First-principles data

Hf5Ga2Bi (I4/mcm, tetragonal) / r2SCAN / interband ε2 at 0.5 eV 70 / interband ε2 at 0.75 eV 38 / interband ε2 at 1 eV 27 / interband ε2 at 1.25 eV 16 / interband ε2 at 1.5 eV 14 / interband ε2 at 2 eV 16
BaPdPtGa (R3m) / r2SCAN / interband ε2 at 0.5 eV 89 / interband ε2 at 0.75 eV 45 / interband ε2 at 1 eV 28 / interband ε2 at 1.25 eV 15 / interband ε2 at 1.5 eV 11 / interband ε2 at 2 eV 8.9